1. AlGa2N3 (Imm2), conduction electrons: HSE06 + spin-orbit coupling Seebeck coefficient at room temperature and a carrier concentration of 1e+18 cm⁻³ -311 μV/K, Seebeck coefficient at room temperature and a carrier concentration of 1e+19 cm⁻³ -133 μV/K, Seebeck coefficient at room temperature and a carrier concentration of 1e+20 cm⁻³ -35 μV/K
2. Ag5YBa2S6 (C2/m), conduction electrons: HSE06 + spin-orbit coupling Seebeck coefficient at room temperature and a carrier concentration of 1e+18 cm⁻³ -432 μV/K, Seebeck coefficient at room temperature and a carrier concentration of 1e+19 cm⁻³ -241 μV/K, Seebeck coefficient at room temperature and a carrier concentration of 1e+20 cm⁻³ -92 μV/K
3. PrKTe2 (R-3m), conduction electrons: hybrid DFT (HSE06) Seebeck coefficient at room temperature and a carrier concentration of 1e+18 cm⁻³ -520 μV/K, Seebeck coefficient at room temperature and a carrier concentration of 1e+19 cm⁻³ -324 μV/K, Seebeck coefficient at room temperature and a carrier concentration of 1e+20 cm⁻³ -144 μV/K, Seebeck coefficient at room temperature and a carrier concentration of 1e+21 cm⁻³ -41 μV/K
4. Li2CN2 (I4/mmm), holes: HSE06 + spin-orbit coupling Seebeck coefficient at room temperature and a carrier concentration of 1e+18 cm⁻³ 615 μV/K, Seebeck coefficient at room temperature and a carrier concentration of 1e+19 cm⁻³ 417 μV/K, Seebeck coefficient at room temperature and a carrier concentration of 1e+20 cm⁻³ 226 μV/K, Seebeck coefficient at room temperature and a carrier concentration of 1e+21 cm⁻³ 76 μV/K